| Compound | Space group | Case | Functional | Remark | Result |
|---|---|---|---|---|---|
| Y2MnNi2Ge5 | Ibam | - | DFT-r2SCAN | - | D_calc 7.06 g/cm³; E_hull (compound itself excluded from the hull) 42 meV per atom; cohesive energy Ec 4.61 eV/atom; DOS at EF 0.36 per eV per atom |
| Ba2B10O17 | P-1 | - | DFT-r2SCAN | - | D_calc 3.47 g/cm³ |
| Hg27S26Cl | F-43m | - | HSEsol | - | D_calc 7.63 g/cm³; E_hull (compound itself excluded from the hull) 10 meV per atom |
| Cu3Pb | I4/mmm | - | DFT-r2SCAN | - | D_calc 10.91 g/cm³; average distance from each atom to its closest neighbor 2.758 Å; a 3.984 Å; c-axis lattice parameter 7.628 Å; shortest Pb nearest-neighbor distance 2.758 Å |
| Pb4S3Te | Fmmm | - | DFT-HSE06 | - | D_calc 7.660 g/cm³; average distance from each atom to its closest neighbor 3.002 Å; a 8.617 Å; unit cell dimension b 12.21 Å; c-axis lattice parameter 17.35 Å; average distance from S to its 6 nearest neighbors 3.030 Å |
| amorphous Si25Se60Te15 | - | - | r2SCAN+rVV10 | a learned potential made the glass | material density 3.831 g/cm³; Young's modulus E 12.479 GPa; mean coordination number 2.507; mean bond distance 2.356 Å; formation energy per atom (E_form) -0.279 eV/atom |
| Cs8Zn3BeTi4O16 | I-4 | - | DFT-r2SCAN | - | D_calc 4.83 g/cm³; E_hull (compound itself excluded from the hull) 18 meV per atom; cohesive energy Ec 4.87 eV/atom |
| FeSi-type RuGe | - | - | DFT-r2SCAN | - | D_calc 10.02 g/cm³; E_hull (compound itself excluded from the hull) 11 meV per atom |
| ZrGe5 | Cmcm | nonmagnetic calculation | DFT-r2SCAN | - | D_calc 6.07 g/cm³; cohesive energy Ec 4.35 eV/atom; DOS at EF 0.197 per eV per atom |
| amorphous Hf60Y16Zr16Mg8 oxide | - | - | r2SCAN+rVV10 | a learned potential made the glass | material density 7.88 g/cm³ |
| Ti4CoZn3 | P4/mmm | - | DFT-r2SCAN | - | D_calc 6.21 g/cm³ |
| cubic Laves phase PrPt2 | - | - | DFT-r2SCAN | - | D_calc 14.96 g/cm³; E_hull (compound itself excluded from the hull) -54 meV per atom; DOS at EF 0.26 per eV per atom |
| Ge3As2P | C2/m | - | r2SCAN+rVV10 | - | D_calc 4.83 g/cm³; E_hull (compound itself excluded from the hull) 1 meV per atom; cohesive energy Ec 3.68 eV/atom |
| Cu3AsO4 | I-42m | - | DFT-r2SCAN | - | D_calc 5.71 g/cm³ |
| amorphous Fe43Co32B25 | - | - | DFT-r2SCAN | a learned potential made the glass | material density 7.66 g/cm³ |
| BaBS3 | P1 | - | r2SCAN+rVV10 | - | D_calc 3.24 g/cm³; E_hull (compound itself excluded from the hull) 55 meV per atom; cohesive energy Ec 4.84 eV/atom |